Simulation summary

Crystal & Space group & Case & Functional & Result \\
\hline
Fe2 Pd3 Pt1 Rh2 & Pmmm, #47 & - & r²SCAN & mean atomic volume 14 A^3/atom \\
Al1 Pt3 Ta1 & Cmcm, #63 & with the lattice vectors of TaAlRu3 & r²SCAN & DOS within ~0.2 eV of E_F 0.393 states/eV per atom \\
α-gallium nitride & - & hydrogen interstitial complexed with a vacant gallium site (H(i)–Va(Ga)) & HSE06 & complex binding energy (> 0 is attractive) for Va(Ga)[0] + H(i)[+1] ⇌ (Va(Ga)–H(i))[+1] 2.62 eV; complex binding energy (> 0 is attractive) for Va(Ga)[-1] + H(i)[+1] ⇌ (Va(Ga)–H(i))[0] 3.37 eV; complex binding energy (> 0 is attractive) for Va(Ga)[-2] + H(i)[+1] ⇌ (Va(Ga)–H(i))[-1] 3.91 eV; complex binding energy (> 0 is attractive) for Va(Ga)[-3] + H(i)[+1] ⇌ (Va(Ga)–H(i))[-2] 4.39 eV \\
Au1 Ca3 Ni1 & C2/m, #12 & - & r²SCAN & density of states at the Fermi level 0.66 per eV per atom \\
I2 S2 Ti1 & - & hafnium-on-titanium substitution (HfTi) in a sheet, 1 out of 8 & GGA-PBEsol & CBM depth below vacuum 5.0 eV \\
Ge2 K2 O7 Pb2 & P-3, #147 & CB electrons & HSE06 + SOC & thermopower at room temperature for a doping level of 1e+18 cm⁻³ -491 uV/K; thermopower at room temperature for a doping level of 1e+19 cm⁻³ -296 uV/K; thermopower at room temperature for a doping level of 1e+20 cm⁻³ -123 uV/K; thermopower at room temperature for a doping level of 1e+21 cm⁻³ -40 uV/K \\
YPd5Sn & P4/mmm & - & r²SCAN & compression modulus 135 GPa \\
Bi2 Na5 Rb1 & Immm, #71 & - & r2SCAN+rVV10 & formation energy from the elements -0.4 eV/atom \\